Calculated properties

- Li2SrCaMg2Si2N6 (space group C2): MACE-MPA-0+D3(BJ) (machine-learned potential) cell volume 329.4 Å³, number of formula units Z 2, volume per atom 11.77 Å³
- Ge2BiSbTe5 (space group R3m): LDA unit cell volume (hexagonal axes) 795.2 Å³, number of atoms in the cell 27